| crystal | symmetry | theory | result |
|---|---|---|---|
| Ca₂OTe | P4/nmm | DFT-PBEsol | Voigt–Reuss–Hill shear modulus 20.59 GPa; VRH Young's modulus 55.12 GPa; c11 86.82 GPa; c12 81.37 GPa; c13 19.29 GPa |
| Mo₂W₂Ta | R3̄m | DFT-r2SCAN | total magnetic moment per atom 0.00 μ_B/atom |